Simulation summary

compound, space group, case, functional, remark, result
3C-gallium phosphide, -, Va(P), HSE, v_P can rearrange into a lower defect, metastable (+2/+3) CTL above the VBM 0.25 eV; metastable (+2/+3) CTL below the CBM 1.98 eV; metastable (+1/+2) CTL above the VBM 0.09 eV; metastable (+1/+2) CTL below the CBM 2.15 eV; metastable (0/+1) CTL above the VBM 1.31 eV; metastable (0/+1) CTL below the CBM 0.93 eV
Y2ScIrGa3Sn2, Amm2, -, LDA, doubtful: it includes the strain energy of another functional's geometry, formation enthalpy -0.8 eV/atom
La-Rh-Sn compound LaRh3Sn2, P6/mmm, -, r²SCAN, -, real part of the dielectric function at 633 nm -8.3; imaginary relative permittivity (2nk) at 633 nm 16
MnSbPoO6, Cc, 121Sb Mössbauer spectrum, r²SCAN, -, Sb isomer shift relative to InSb 7.73 mm/s; eQV_zz(Sb) -3.41 mm/s; main component Vzz of the EFG tensor at Sb 7.78 ×10²¹ V/m²; electric field gradient asymmetry η at the antimony nucleus 0.23
calcium bismuth oxide (Ca10Bi4O3), I4/mmm, "(101) facet, terminated by half a layer of CaO, with Ca, CaO and Ca beneath", r2SCAN+rVV10, -, E_vac − EF 3.0 eV
(13-3) V3(P2S6)2 surface, C2, "terminated by 2 P, with V3S10 beneath", r2SCAN+rVV10, -, E_vac − EF 6.0 eV
pyrochlore Pb2Gd2O7, -, -, r²SCAN, -, E_hull 0.0 meV/atom; cohesive energy per atom 5.33 eV/atom; crystal density 9.00 g/cc; DFT+SOC formation energy -2.237 eV/atom
AcSeCl, F-43m, -, r²SCAN, -, cell volume per atom 32 Å³ per atom
BaAlGeH, P3m1, -, r²SCAN, -, highest phonon frequency ω_max 1390 cm⁻¹; highest Γ-point LO phonon wavenumber 1380 cm⁻¹; phonon band centre 381 cm⁻¹; Debye temperature from the mean phonon frequency 730 K; maximum phonon gap 514 cm⁻¹; zero-point vibrational energy 70.8 meV/atom
Cu3AsSe2S2, Fmm2, -, r2SCAN+SOC, "The undoped crystal's own electrons and holes change the coefficient by 10 μV/K or more up to 10²¹ per cm³ at 300 K, up to 10²¹ at 600 K and up to 10²¹ at 900 K, and the second set's often at heavier doping and lower temperature too. Those values hang on the overlap, and on giving electrons and holes the same relaxation time. r2SCAN can close a real gap", 300 K intrinsic carrier concentration 3.4e+20 cm^-3; 600 K intrinsic carrier concentration 4.3e+20 cm^-3; 900 K intrinsic carrier concentration 5.8e+20 cm^-3
tetragonal lead tellurite, -, Pb(i), HSE, -, (-2/-1) CTL above the VBM 3.43 eV; (-2/-1) CTL below the CBM 0.40 eV
Sc2Mo2Ge2C, C2/m, -, r²SCAN, -, main component Vzz of the EFG tensor at C -3.02 ×10²¹ V/m²; electric field gradient asymmetry η at the carbon nucleus 0.36